First-principles data

crystal & space group & theory & result \\
\hline
Br$_4$H$_2$HoPr & P-6m2 & r2SCAN+rVV10 & unit cell volume 184.6 Å³; number of atoms in the cell 8 \\
LaRuP & P213 & r2SCAN meta-GGA & unit-cell volume 248.8 Å³; number of formula units Z 4 \\
WMo3S4Se2Te2 & P3m1 & rev-vdW-DF2 & volume of the unit cell 485.4 Å³; number of formula units Z 2 \\
Rb$_4$STe & R$\bar{3}$m, No. 166 & PET-MAD-S 1.6 (machine-learned potential) & unit cell volume (hexagonal axes) 807.0 Å³; number of atoms in the cell 18; volume per atom 44.83 Å³ \\
IrLaGeN & P4/nmm, No. 129 & DFT-LDA & volume of the unit cell (8 atoms) 134.4 Å³ \\
TiHfN & Cmmm, No. 65 & PET-MAD-S 1.6 (machine-learned potential) & volume of the conventional unit cell (Z = 4) 165.6 Å³ \\
SnPb$_2$S$_2$Se & I4mm, No. 107 & MACE-MPA-0 (machine-learned potential) & cell volume 331.1 Å³; number of formula units Z 2; volume per atom 27.60 Å³ \\
BiSb3Se2Te4 & Pm & PET-OMAD-S+D3(BJ) (machine-learned potential) & conventional cell volume 284.6 Å³; number of formula units Z 1 \\
Ta$_3$B$_2$ & P4/mbm, No. 127 & r2SCAN meta-GGA & unit cell volume (10 atoms) 125.7 Å³ \\
Sn$_3$Au$_8$ & C2/m, No. 12 & r2SCAN meta-GGA & volume of the conventional unit cell (Z = 2) 445.3 Å³ \\
Mo4B & P4/mbm & r2SCAN meta-GGA & conventional cell volume 1087 Å³; number of formula units Z 16 \\
Al$_4$ZnCdO$_8$ & C2/m, No. 12 & MACE-MPA-0 (machine-learned potential) & volume of the conventional unit cell 290.8 Å³; number of formula units Z 2 \\
MnPaSi$_2$ & Pnma, No. 62 & r2SCAN meta-GGA & cell volume 270.4 Å³; number of formula units Z 4 \\
SnZnNa$_2$S$_4$ & I$\bar{4}$2m, No. 121 & PBEsol+D3(BJ) & cell volume (16 atoms) 379.6 Å³; volume per atom 23.72 Å³ \\
indium & P6$_3$/mmc, No. 194 & PET-OMat-S (machine-learned potential) & unit cell volume (4 atoms) 110.5 Å³; volume per atom 27.63 Å³ \\
ReMo$_2$WS$_8$ & Imm2, No. 44 & PBE+D3(BJ) & cell volume V (Z = 2) 412.6 Å³; volume per atom 17.19 Å³ \\
spinel zinc thiochromite & - & revPBE & unit cell volume (56 atoms) 1029 Å³; volume per atom 18.38 Å³ \\
PtPd & R$\bar{3}$m, No. 166 & HSE06 hybrid DFT & unit-cell volume (hexagonal axes, 12 atoms) 179.8 Å³; volume per atom 14.98 Å³ \\
PtSnTiS$_6$ & P3m1, No. 156 & HSE06+D3(BJ) & unit-cell volume (Z = 1) 172.9 Å³ \\
CoTi$_2$Sc & P2$_1$/m, No. 11 & MACE-MPA-0 (machine-learned potential) & unit cell volume (8 atoms) 134.3 Å³; volume per atom 16.79 Å³ \\
manganese(III) fluoride & Pm$\bar{3}$m, No. 221 & GGA-PBEsol & unit-cell volume 55.67 Å³; number of formula units Z 1 \\
HZO & I4$_1$md, No. 109 & SevenNet-l3i5 (machine-learned potential) & unit-cell volume 552.8 Å³; number of atoms in the cell 48; volume per atom 11.52 Å³ \\
HgCd$_3$STe$_3$ & Pm, No. 6 & r2SCAN meta-GGA & unit-cell volume 262.6 Å³; number of formula units Z 1; volume per atom 32.82 Å³ \\
Pu$_3$BiRb$_3$S$_8$ & R$\bar{3}$m, No. 166 & r2SCAN+rVV10 & cell volume (hexagonal axes, 45 atoms) 1332 Å³; volume per atom 29.61 Å³ \\